First-principles data

At the r2SCAN+rVV10 level, CsNpS3 (cesium neptunium sulfide) in Pm-3m shows an energy of formation of -1.5 eV/atom.

At the HSE06 level, Na2ErYSe4 in P2/m (remark: 4f levels left out) shows a calculated least direct gap of 2.66 eV.

According to PBEsol, sodium digermanate in C2/m (remark: doubtful) has a hole mass (harmonic mean over directions) of 2.684 m_e.

At the HSE06 level, ordered CdPb2I5.5Br0.5 in Pm shows a calculated smallest direct gap of 2.700 eV.

According to r²SCAN, the (130) surface of NdRhIn2 in Cmcm has a work function of 3.9 eV.

At the r2SCAN+U shifted to the HSE06 gap level, Cs2CrCl5·4H2O in C2/c shows an onset of direct absorption at 1 per μm of 5.11 eV, a calculated onset above band gap of 0.44 eV, a direct absorption at 589 nm of 0.00 per μm and an efficiency of an ideal solar cell 0.5 μm thick by direct absorption of 0.0 %.

According to r2SCAN+U, CsW2O6 (cesium tungsten oxide) in I4_1/amd has a log moment slope with log volume of 0.58 and a hydrostatic bulk modulus of 140 GPa.

At the HSE06 level, the P(2p3/2) photoemission peak of wurtzite gallium(III) phosphide in P6_3mc shows a binding energy from the valence band top of 128.12 eV.

At the r2SCAN+U and HSE06 level, Fe2TeO6 in P42/mnm shows an electronic permittivity of 4.94, an ionic permittivity of 11.8, a refractive index of 2.22, a birefringence of 0.140, a reflectance below the gap of 0.144 and an electronic polarisability of 13.2 Å³ per formula unit.

According to r2SCAN+rVV10, the Sr-Ir compound SrIr in R-3m has a nearest neighbours (Ir–Ir) of 2.49 Å and a nearest neighbours (Sr–Ir) of 3.21 Å.

At the r²SCAN level, the Fe-Ga compound Fe3Ga4 in C2/m (remark: without LO-TO splitting) shows a top optical phonon of 293 cm-1.

According to r2SCAN+U, CaLaMnNbO6 in Pc has a Neel temperature of 9.7 K, a mean field temperature of 16 K and a Curie Weiss temperature of -38 K.